Compound	Space group	Theory	Result
Sc-Mg-Pd-Sn compound Sc<sub>2</sub>MgPd<sub>4</sub>Sn	R-3m	r²SCAN	3d-projected local density of states at the Fermi level per eV per scandium atom 0.58; 4d-projected local density of states at the Fermi level per eV per palladium atom 0.15; 5s-projected local density of states at the Fermi level per eV per tin atom 0.035; 5p-projected local density of states at the Fermi level per eV per tin atom 0.32
La-Cu-Ga-Al compound La<sub>2</sub>Cu<sub>3</sub>GaAl<sub>4</sub>	P-4m2	r²SCAN	5d-projected local density of states at the Fermi level per eV per lanthanum atom 0.81; 4f-projected local density of states at the Fermi level per eV per lanthanum atom 0.068; 3d-projected local density of states at the Fermi level per eV per copper atom 0.10; 4s-projected local density of states at the Fermi level per eV per gallium atom 0.026; 4p-projected local density of states at the Fermi level per eV per gallium atom 0.22; 3p-projected local density of states at the Fermi level per eV per aluminum atom 0.34
Cr-Ir-Pd compound CrIrPd<sub>2</sub>	P4/mmm	r²SCAN	3d-projected local density of states at the Fermi level per eV per chromium atom 0.99; 5d-projected local density of states at the Fermi level per eV per iridium atom 1.50; 4d-projected local density of states at the Fermi level per eV per palladium atom 0.71
yttrium silver selenide Y<sub>4</sub>AgSe<sub>3</sub>	Cmmm	r²SCAN	4d-projected local density of states at the Fermi level per eV per silver atom 0.051; 4d-projected local density of states at the Fermi level per eV per yttrium atom 0.99; 4p-projected local density of states at the Fermi level per eV per selenium atom 0.10
RhPt4Cu4	I4/mmm	r²SCAN	4d-projected local density of states at the Fermi level per eV per rhodium atom 1.85; 5d-projected local density of states at the Fermi level per eV per platinum atom 0.93; 3d-projected local density of states at the Fermi level per eV per copper atom 0.24